When MnZnGe [P-62m] is calculated with r2SCAN, the unit cell volume (9 atoms) is 144.6 Å³.